With Boltzmann equation in PET-MAD, on a structure that the potential relaxed and DFT didn't, with Cs's mass set to 39.1, we obtain for CsTaB2O6 in R-3m, no. 166 (temperature: 300, mass of: Cs, mass: 39.1) an average κL at 300 K (MLIP, BTE, one element's mass modified) of 1.64 W/(m·K), a largest principal value of the MLIP-BTE lattice thermal conductivity tensor at 300 K after mass substitution on one element of 2.21 W/(m·K), a smallest principal value of the MLIP-based BTE lattice thermal conductivity tensor at 300 K with the mass of one element artificially altered of 0.49 W/(m·K), a ratio of κph along the most conductive direction to that along the least conductive at 300 K with one element assigned a different mass (Boltzmann transport, ML force field) of 4.55, an average isotopically pure lattice thermal conductivity at 300 K (BTE, machine-learning potential, atomic mass of one element changed) of 1.65 W/(m·K) and a mean relative phonon linewidth at 300 K (BTE, machine-learning potential, one element's mass changed) of 7.0 %.